Calculated properties

Compound	Space group	Theory	Result
Cu1 O1 Se1 Y1	P4/nmm	r2SCAN	conventional cell volume (8 atoms) 131.0 Å³; volume per atom 16.37 Å³
Ga3 In3 S3 Se2 Te1	P31m	r2SCAN+D3(BJ)	unit cell volume (12 atoms) 318.1 Å³